First-principles data

1. EuIrSi$_3$ (#107), Ir-193 Mossbauer data: r2SCAN iridium isomer shift referenced to metallic iridium 0.84 mm/s